{"compound": "In2AlBi3", "space_group": "P3m1", "method": "DFT (LDA)", "conventional cell volume [Å³]": 209.4, "number of formula units Z": 1}
{"compound": "Ti6Ga2Se", "space_group": "Fm-3m", "method": "TM", "conventional cell volume (Z = 4) [Å³]": 627.5}
{"compound": "3C-SiC", "space_group": "F-43m", "method": "PET-OMAD-S (machine-learned potential)", "volume of the conventional unit cell [Å³]": 82.76, "number of atoms in the cell": 8}
{"compound": "Mg2Hf", "space_group": "P-3m1", "method": "DFT-r2SCAN", "unit cell volume (Z = 1) [Å³]": 66.03, "volume per atom [Å³]": 22.01}
{"compound": "SiBiTe3", "space_group": "P-31m", "method": "rVV10", "unit cell volume [Å³]": 345.0, "number of formula units Z": 2}
{"compound": "C2H6Mg", "space_group": "P21/c", "method": "PET-MAD-S 1.6+D3(BJ) (machine-learned potential)", "unit cell volume [Å³]": 145.0, "number of atoms in the cell": 18}
{"compound": "Hg2BiBr", "space_group": "R3m", "method": "PET-MAD-S 1.6 (machine-learned potential)", "cell volume (hexagonal axes, 12 atoms) [Å³]": 442.0}
{"compound": "TiSe3", "space_group": "Pmmn", "method": "r2SCAN+rVV10", "unit cell volume [Å³]": 175.8, "number of atoms in the cell": 8}
{"compound": "SrIrCoB2", "space_group": "I-4m2", "method": "DFT-r2SCAN", "volume of the conventional unit cell (10 atoms) [Å³]": 150.9, "volume per atom [Å³]": 15.09}
{"compound": "BCT-ZnO", "method": "r2SCAN+D3(BJ)-ATM", "unit-cell volume [Å³]": 98.05, "number of formula units Z": 4}
{"compound": "HfSnS4", "space_group": "C2/c", "method": "rVV10", "unit cell volume (24 atoms) [Å³]": 563.3}
{"compound": "MnPt6In", "space_group": "P4/mmm", "method": "PET-OMat-S (machine-learned potential)", "unit cell volume (Z = 1) [Å³]": 126.7}